Computed values

We ran DFT-r2SCAN on rhombohedral F₃LiMg in R3c and found that its ρ_calc is 2.97 g/cm3, its decomposition energy (negative if stable) is 13 meV per atom and its atomisation energy per atom is 4.74 eV atom⁻¹.
Experiment gives CuS2Sb (Pnma) a density of 4.95 g/cm³ (chalcostibite). When chalcostibite CuS₂Sb is calculated with DFT-r2SCAN, the ρ_calc is 4.93 g/cm3 and the atomisation energy per atom is 3.41 eV atom⁻¹.
We ran DFT-PBE on trigonal As₂EuMg₂ in P3̄m1 and found that its ρ_calc is 4.77 g/cm3, its decomposition energy (negative if stable) is -112 meV per atom, its atomisation energy per atom is 3.14 eV atom⁻¹ and its density of states at the Fermi energy is 0.21 per eV per atom.
We ran DFT-r2SCAN on tetragonal CuKS in P4/nmm and found that its ρ_calc is 3.67 g/cm3, its decomposition energy (negative if stable) is 125 meV per atom and its atomisation energy per atom is 3.31 eV atom⁻¹.